Crystal, Symmetry, Case, Theory, Remark, Result, lab value
Ba3IrC, Immm, (103) surface, r²SCAN+rVV10, perhaps lowered by a distortion, γ_surf 0.37 J/m^2, -
SrCu2Si2, I4/mmm, -, PET-OMAD-S (machine-learned potential), -, G_H 59.37 GPa; Young's modulus (Voigt–Reuss–Hill average) 144.8 GPa; single-crystal elastic constant C11 169.9 GPa; single-crystal elastic constant C12 31.14 GPa; single-crystal elastic constant C13 52.42 GPa; single-crystal elastic constant C33 162.3 GPa, -
NbAl2Ir, P4/mmm, -, DFT-r2SCAN, -, single-crystal elastic constant C13 139.8 GPa; single-crystal elastic constant C33 262.7 GPa; single-crystal elastic constant C44 114.9 GPa; polarization-averaged intraband plasma energy 5.500 eV; Drude ħω_p (ab-plane component) 6.175 eV; Drude ħω_p (c-axis component) 3.807 eV, -
Ru2MnGe, Cmcm, -, DFT-r2SCAN, -, D_calc 10.20 g cm⁻³; energy relative to competing phases 50 meV/atom; cohesive energy 5.23 eV per atom; electronic DOS g(E_F) 0.45 per eV per atom, -
CaBeF4, I41/a, -, "r²SCAN+U, at the ground state's structure", -, estimated 5d level depth (E_C − E_5d) of divalent europium 1.11 eV, -
KLaTcO4, Cmcm, -, DFT-r2SCAN, -, D_calc 5.76 g cm⁻³; energy relative to competing phases 15 meV/atom; cohesive energy 5.64 eV per atom, -
MgO, Fm-3m, -1.6% uniaxial strain along [001], DFT-PBEsol, -, D_calc 3.619 g cm⁻³; mean nearest-neighbour distance 2.071 Å; shortest O–neighbor distance in the first coordination shell 2.071 Å; maximum first-shell bond length around oxygen 2.113 Å; average lateral strain 0.389 %, "unstrained MgO (periclase, Fm-3m): density 3.6 g/cm³ (specific gravity)"
Li4Sc5Po6Te4, P-3m1, -, r²SCAN+rVV10, -, net spin moment 0.00 μ_B/atom, -